Q: What does DFT-r2SCAN give for a (110)-oriented surface of orthorhombic Sr2GeSe4 [#40]?
A: The surface ionization potential (IP) is 6.0 eV.

Task: estimate the r2SCAN with HSE06 band edges result for the Cr_Ga defect in cubic ordered GaSb0.125As0.875 [#216] (reduced coordinates (0.13, 0.13, 0.13), position 16e).
Answer: (0/-1) charge transition level above the VBM 0.80 eV and (0/-1) charge transition level below the CBM 0.12 eV

Q: What does WC give for hexagonal diamond tin [#194] (-1% (0001) biaxial strain)?
A: The lowest zone-centre optic mode frequency (negative when imaginary) is 26.55 cm⁻¹.

Q: What does DFT-r2SCAN give for Sr6ScAl(BO3)6 [R-3]?
A: The average electron effective mass is 40.00 mₑ.

Q: What does r2SCAN with HSE06 band edges give for the Ge_Be defect in tetragonal Ag2BeGeSe4 [#82] (remark: further charges may be stable)?
A: The emission FWHM at room temperature for hole capture in charge state +1 is 0.34 eV.

Task: estimate the DFT-HSE06 result for ZnTiN2 [I-42d].
Answer: net magnetization 0.0 μB/atom

Q: What does r2SCAN+U give for monoclinic K2Mn3F8 [#12]?
A: The me* (DOS) is 0.36 mₑ, the NC (300 K) is 5.5e+18 cm^-3, the energy offset of the next same-spin conduction band is 3.80 eV, the opposite-spin CB edge relative to the overall CB minimum is 0.59 eV, the hole effective mass mh* is 7.9 mₑ and the mh* (DOS) is 6.4 mₑ.

Q: What does r2SCAN+rVV10 with HSE06 band edges give for the v_Li defect in monoclinic LiTlHPO3 [#5] (remark: further charges may be stable)?
A: The zero-phonon energy for electron capture at a centre of charge 0 is 3.71 eV, the reorganisation energy λ for electron capture by a centre of charge 0 is 1.37 eV, the average phonon energy ⟨ħω⟩ for electron trapping at a defect of charge 0 is 53 meV, the classical barrier for nonradiative electron capture in the 0 charge state is 0.99 eV, the PL band maximum ħω_max for radiative capture of a CBM electron in charge state 0 is 2.33 eV and the free-to-bound emission linewidth at room temperature (electron capture in charge state 0) is 0.72 eV.